First-principles data

* Ca3LaPt8 (No. 156): DFT-r2SCAN orbital-resolved DOS at EF for Ca 3d (eV⁻¹ per Ca atom) 0.19, orbital-resolved DOS at EF for La 5d (eV⁻¹ per La atom) 0.62, orbital-resolved DOS at EF for La 4f (eV⁻¹ per La atom) 0.044, orbital-resolved DOS at EF for Pt 5d (eV⁻¹ per Pt atom) 0.47